Task: estimate the DFT-LDA result for Al2ScZn in F-43m.
Answer: cell volume V 259.5 Å³ and number of formula units Z 4

Q: What does r²SCAN+D3(BJ) give for Na2Bi2SO3 in Imm2?
A: The cell volume V (16 atoms) is 314.4 Å³ and the volume per atom is 19.65 Å³.

Task: estimate the r²SCAN+rVV10 result for MgSrSiS4 in #82.
Answer: cell volume V (14 atoms) 323.8 Å³

Task: estimate the PET-OMat-S (machine-learned potential) result for Al2InP2As in #156.
Answer: cell volume V (Z = 1) 141.0 Å³ and volume per atom 23.50 Å³

Task: estimate the r²SCAN result for orthorhombic W3Al2O12.
Answer: cell volume V (Z = 4) 1048 Å³ and volume per atom 15.41 Å³

Task: estimate the r²SCAN+rVV10 result for CrBaRb2I6 in #4.
Answer: cell volume V (20 atoms) 845.2 Å³

Q: What does HSEsol give for SnAlCuSe4 in #82?
A: The cell volume V is 341.7 Å³ and the number of atoms in the cell is 14.

Q: What does GGA-PBEsol give for PdCaSi in #129?
A: The cell volume V is 119.5 Å³ and the number of formula units Z is 2.

Q: What does optB88-vdW give for MnI2 in #164?
A: The cell volume V is 100.3 Å³ and the number of atoms in the cell is 3.

Q: What does vdW-DF3-opt2 give for alpha′-InAg3 in #221?
A: The cell volume V (4 atoms) is 73.31 Å³.

Task: estimate the GGA-PBEsol result for Na4Si3Ge in Pmm2.
Answer: cell volume V (8 atoms) 188.7 Å³

Task: estimate the DFT-LDA result for ZnCaGe in #194.
Answer: cell volume V 121.1 Å³ and number of atoms in the cell 6

Q: What does HSE give for Pd2CoCuIn8 in I4/mmm?
A: The cell volume V (24 atoms) is 504.4 Å³ and the volume per atom is 21.02 Å³.

Q: What does PET-OMAD-S (machine-learned potential) give for cubic BAs in F-43m?
A: The cell volume V is 109.1 Å³ and the number of atoms in the cell is 8.

Q: What does GGA-PBE give for CsCl-type RuSi in Pm-3m?
A: The cell volume V is 25.29 Å³ and the number of atoms in the cell is 2.

Q: What does GGA-PBEsol give for Sn2Au3 in #43?
A: The cell volume V (40 atoms) is 820.7 Å³.

Task: estimate the DFT-LDA result for Zn6Au2AgTa3 in #65.
Answer: cell volume V 357.4 Å³, number of formula units Z 2 and volume per atom 14.89 Å³

Q: What does r²SCANh give for Ga2Mg5La10Ge3O29 in #1?
A: The cell volume V (49 atoms) is 588.0 Å³.

Task: estimate the GGA-PBEsol result for Ga2AlSbAs2 in C2.
Answer: cell volume V (Z = 4) 591.0 Å³

Task: estimate the r²SCAN+rVV10 result for Rb2GeOSeS in #12.
Answer: cell volume V 691.2 Å³ and number of atoms in the cell 24

Q: What does r²SCAN give for V2O3 in Pbcn?
A: The cell volume V (Z = 4) is 193.4 Å³.

Q: What does PET-MAD-S 1.6 (machine-learned potential) give for PbK2ClF6 in #225?
A: The cell volume V is 848.2 Å³ and the number of formula units Z is 4.

Q: What does Stillinger-Weber (force field) give for Hg2ZnTe3 in Imm2?
A: The cell volume V (12 atoms) is 381.8 Å³.

Q: What does r²SCAN give for ZnMoHf2 in #123?
A: The cell volume V (4 atoms) is 71.76 Å³.

Task: estimate the r²SCAN result for Sc2BaO4 in #15.
Answer: cell volume V (84 atoms) 1174 Å³

Task: estimate the r²SCAN result for PdLi3 in #225.
Answer: cell volume V 231.5 Å³ and number of formula units Z 4

Task: estimate the PET-MAD-S 1.6 (machine-learned potential) result for Cu4PdSr in #187.
Answer: cell volume V 97.19 Å³, number of atoms in the cell 6 and volume per atom 16.20 Å³

Q: What does HSE06+D3 give for RbCdCl3 in Pnma?
A: The cell volume V is 526.0 Å³ and the number of atoms in the cell is 20.

Q: What does r²SCAN+D3(BJ) give for AlGa2Sr in #62?
A: The cell volume V is 358.5 Å³ and the number of atoms in the cell is 16.

Q: What does r²SCAN-L give for GaPt2Sr2Ge in #99?
A: The cell volume V (Z = 1) is 145.2 Å³ and the volume per atom is 24.20 Å³.

Task: estimate the r²SCAN result for Cu3Au-type Pt3Mg.
Answer: cell volume V (4 atoms) 60.56 Å³

Q: What does r²SCAN+rVV10 give for K2PtSe2 in Immm?
A: The cell volume V (10 atoms) is 263.9 Å³.